Simulation summary

formula & symmetry & method & result \\
\hline
ordered K1.5Na0.5ZnSe2 & Cm & DFT-PBEsol & static permittivity 10.5 \\
PrBS3 & Pna21 & DFT-r2SCAN & strongest Raman line 172 cm-1; strongest Raman line percent of area 10; strongest Raman line efficiency 150 ×10⁻⁹ per cm per sr; total Raman efficiency 1400 ×10⁻⁹ per cm per sr; mean electronic permittivity 6.08 \\